Simulation summary

* Ca2TiO(PO4)2 [Cc]: r2SCAN meta-GGA longitudinal e_max 1.91 C/m², maximum longitudinal piezoelectric strain constant 16.9 pC/N, largest shear piezoelectric strain coefficient 18.1 pC/N, hydrostatic d coefficient magnitude 12.0 pC/N, largest longitudinal piezoelectric voltage constant 51.2 mV m/N, highest electromechanical coupling constant K² (thickness mode) 6.7 %
* Mg2OSe [Pmmn, no. 59], N on the O site (N_O): r2SCAN with HSE06 band edges N_unpaired (q = +1) 0.00, N_unpaired (q = 0) 1, N_unpaired (q = -1) 0.00
* CaCo2Si4O12 [C2, no. 5]: r2SCAN+U magnetization M 0.00 Bohr magnetons per atom
* intermetallic MnPd2Cu5 [Pbam, no. 55]: r2SCAN meta-GGA shortest Cu–Cu distance 2.58 Å, Pd–Cu nearest-neighbor distance 2.59 Å, Mn–Pd nearest-neighbor distance 2.63 Å
* Ba6PtP (barium platinum phosphide) [C2/m, no. 12]: r2SCAN+rVV10 atomization energy per atom 3.46 eV/atom, ρ 4.21 g/cm3, DFT+SOC formation energy -0.570 eV/atom
* Sr2GeO4 [P21/c], interstitial O: r2SCAN with HSE06 band edges zero-phonon transition energy for electron capture by the q = -1 defect 2.81 eV, reorganization energy for electron capture by the q = -1 defect 1.86 eV, mean energy of the phonons coupled to electron capture by a center of charge -1 63 meV, lower bound to the Huang-Rhys S factor for electron capture at a centre in charge state -1 29.5, classical activation energy for non-radiative electron capture by a centre of charge -1 0.12 eV, emission peak energy for radiative electron capture in charge state -1 0.95 eV
* intermetallic Hf2Mn3Ga [R-3m, no. 166], at 5 GPa: r2SCAN-L computed energy band gap 0.00 eV
* YZrB4 (yttrium zirconium boride) [P6/mmm, no. 191]: r2SCAN meta-GGA Y 4d electron count per atom (filled states) 2.1, occupied Y 4d band centre relative to EF -2.65 eV, Zr 4d electron count per atom (filled states) 2.9, occupied Zr 4d band centre relative to EF -3.04 eV, B 2p electron count per atom (filled states) 2.5, occupied B 2p band centre relative to EF -3.56 eV
* full-Heusler Co2FeSi, +1.5% biaxial strain in the (001) plane: PET-OMat-S (machine-learned potential) frequency of the lowest Γ-point optical mode (negative values denote imaginary frequencies) 198.7 1/cm
* PtIn6Si2O9 [Fm-3m, no. 225]: r2SCAN meta-GGA computed direct gap Eg,dir with spin-orbit coupling included 2.16 eV
* C22H28K2O14 [P-1, no. 2]: r2SCAN+rVV10 electron effective mass m* (in-plane) 4.7 m₀, electron effective mass for density of states calculations 6.1 m₀, effective density of states for electrons at T = 300 K 3.8e+20 cm⁻³, ΔE to next CB 0.39 eV, valence band DOS mass 14 m₀, valence-band effective DOS at 300 K 1.3e+21 cm⁻³
* Ga4SiO8 [C2/m, no. 12]: HSE06 hybrid DFT computed smallest valence-to-conduction band separation at the same k-point 4.62 eV, computed band gap in the presence of spin-orbit coupling 4.60 eV
* NbNi2In [Fm-3m]: DFT (PBEsol) elastic stiffness constant C44 87.49 GPa, isotropically averaged Drude plasma energy 3.663 eV, directionally averaged resistivity–mean free path product 13.50 10⁻¹⁶ Ω m², Poisson's ratio (Hill) 0.367, speed of sound (longitudinal, polycrystalline) 5.231 km s⁻¹, aggregate shear-wave velocity VS 2.399 km s⁻¹
* CoRuSn4 [I422]: r2SCAN meta-GGA magnetization M 0.00 Bohr magnetons per atom
* Eu2Zn(BO3)2 [C2/m, no. 12]: r2SCAN meta-GGA volume 11.4 A^3/atom
* Sr3LaTa3O12 (strontium lanthanum tantalum oxide) [R3m, no. 160]: r2SCAN shifted to the HSE06 gap ordinary-ray index of refraction at a wavelength of 589 nm 2.14, refractive index nc at 589 nm 2.08